Simulation summary

GaN with an a-Lu0.7Hf0.3O1.2N0.3 overlayer
functional: r²SCAN with hybrid band edges
remark: a learned potential made the glass; this method failed a lab check: barrier for electrons
barrier height for electrons going from GaN to Lu0.7Hf0.3O1.2N0.3: 1.423 eV

trigonal SiO2(10-10) grown on rhombohedral NaN3(01-12)
functional: r²SCAN+rVV10
minimum interfacial distance: 1.75 angstrom

TaRuP (space group Pnma, orthorhombic), holes
functional: HSE06 with spin–orbit coupling
thermopower S with 1e+18 carriers/cm³ at 300 K: -3 uV/K
thermopower S with 1e+19 carriers/cm³ at 300 K: -2 uV/K
thermopower S with 1e+20 carriers/cm³ at 300 K: -2 uV/K
thermopower S with 1e+21 carriers/cm³ at 300 K: 0 uV/K

MnVF6 (space group P-1, triclinic)
functional: r²SCAN+U
size of the V NMR quadrupolar coupling CQ: 13.5 MHz
highest-frequency V NQR line: 2.88 MHz

PdTe2 (space group Pa-3, cubic), bismuth incorporated on the tellurium sublattice, 1 of 16 replaced
functional: r2SCAN
remark: doubtful
ΔE_sub: -0.05 eV

InGa3Al4N2P6 (space group Cm)
functional: PBEsol
atomic volume: 18.7 Å³/atom

RbKCdSn (space group Amm2, orthorhombic)
functional: r2SCAN
energy above the convex hull: 5 meV per atom
cohesive energy: 1.76 eV per atom
crystallographic density Dx: 3.69 g/cm^3
energy of formation including the spin-orbit interaction: -0.283 eV per atom

Ga5Al4 (space group I4/mmm, tetragonal)
functional: r2SCAN
volume-normalized absorption cross section of a small nanosphere in water (400–700 nm): 1.7 μm²/μm³
volume-normalized absorption cross section of a small nanosphere in water (700–1350 nm): 0.56 μm²/μm³

Li5RuO6 (space group C2/m, monoclinic)
functional: r2SCAN
local magnetic moment on Ru: 0.58 μ_B

Ba2InGaO5 (space group Imma, orthorhombic)
functional: r2SCAN
atomic volume: 15.7 Å³/atom

CaYAg2Ge2 (space group P-3m1, trigonal)
functional: r2SCAN
bulk modulus: 67 GPa

Cd3PCl3 (space group P-3m1)
functional: r²SCAN+rVV10
energy above the convex hull: 4 meV per atom
cohesive energy: 2.61 eV per atom
crystallographic density Dx: 4.40 g/cm^3
lab value: Cd3PCl3 (trigonal, P-3): density = 4.4 g/cm³ (powder, measured density)

SrPtAs (space group P6_3/mmc, hexagonal)
functional: r2SCAN
ε′(633 nm): -7.3
dielectric loss factor ε″ at 633 nm wavelength: 7.4

MgCd5S3Te3 (space group P3m1)
functional: MACE-MPA-0 (machine-learned potential)
remark: without LO-TO splitting
highest-frequency Γ mode without LO–TO splitting: 322 cm^-1

Hf2ZrAl (space group P4/mmm, tetragonal)
functional: r2SCAN
spectral reflectance R(λ) at 450 nm: 58 %
spectral reflectance R(λ) at 550 nm: 60 %
spectral reflectance R(λ) at 633 nm: 58 %
spectral reflectance R(λ) at 650 nm: 57 %

TaFeCoIn (space group F-43m, cubic)
functional: r²SCAN with spin–orbit coupling
magnetocrystalline anisotropy K: -1.15 MJ/m³
MAE: -0.21 meV per magnetic atom

HgSnSe (space group Cmme), (110) surface, ending in half a plane of SnSe over Hg
functional: r²SCAN+rVV10
γ_surf: 0.44 J m-2

CaMg10Ag2 (space group Fmmm, orthorhombic)
functional: r2SCAN
number of electrons per f.u. not assigned to any atom: 3.95

Sr2Ca3As3 (space group P6_3/mcm, hexagonal)
functional: r²SCAN+rVV10
electron occupation of the 4s subshell per arsenic atom: 1.8
mean energy of the filled arsenic 4s states measured from the Fermi level: -10.67 eV
electron occupation of the 4p subshell per arsenic atom: 4.9
mean energy of the filled arsenic 4p states measured from the Fermi level: -2.62 eV

Ga8As7P (space group F-43m, cubic), antisite arsenic on the phosphorus sublattice, in the growth environment that most promotes this defect
functional: r²SCAN with HSE06 band edges
formation energy at the VBM for charge state 0: -0.09 eV

LaScZn10 (space group Pmmm)
functional: r2SCAN
maximum ρλ over the transport axes: 21.4 ×10⁻¹⁶ Ω m²

RhSiTe3 (space group R-3, rhombohedral), at 300 kelvin
functional: r²SCAN+rVV10
lattice contribution to the thermal conductivity: 15 W m-1 K-1
lattice contribution to thermal conductivity in the isotopically pure limit: 15 W m-1 K-1
phonon thermal conductivity for a grain size of 100 nm: 6.1 W m-1 K-1
thermal diffusivity α (lattice only): 10 mm²/s
constant-volume volumetric heat capacity ρc_v: 1.46 MJ/(m³ K)
Cv-weighted anharmonic phonon linewidth as % of frequency: 0.51

Ir3Sr/a-HfO2 interface
functional: r2SCAN
remark: a learned potential made the glass
work function of the separated electrode: 2.561 eV
W_sep (unrelaxed): 2.302 J m-2

C3H16Cd2N2O14S3 (space group P-1, triclinic)
functional: r²SCAN+rVV10
in-plane electron mass: 0.64 m0
conduction-band density-of-states effective mass: 0.82 m0
effective density of states at the conduction band edge at 300 K: 1.9e+19 cm^-3
ΔE to next CB: 1.04 eV
effective mass of a hole (m*h): 12 m0
in-plane effective mass of holes: 8.6 m0